DFT results

Sr2CaPd3Bi4 [P-4m2] | r2SCAN+rVV10 | optical absorption per unit volume of a small spherical particle in water between 400 and 700 nm 18 μm²/μm³ | optical absorption per unit volume of a small spherical particle in water between 700 and 1350 nm 11 μm²/μm³
Y2Ni4SbAs3 [P-4m2] | r2SCAN | optical absorption per unit volume of a small spherical particle in water between 400 and 700 nm 17 μm²/μm³ | optical absorption per unit volume of a small spherical particle in water between 700 and 1350 nm 7.4 μm²/μm³
La8As3Te4Se [R-3m] | r2SCAN+rVV10 | optical absorption per unit volume of a small spherical particle in water between 400 and 700 nm 8.7 μm²/μm³ | optical absorption per unit volume of a small spherical particle in water between 700 and 1350 nm 21 μm²/μm³
quadruple perovskite CeCu3Mn4O12 | r2SCAN+U | optical absorption per unit volume of a small spherical particle in water between 400 and 700 nm 13 μm²/μm³ | optical absorption per unit volume of a small spherical particle in water between 700 and 1350 nm 11 μm²/μm³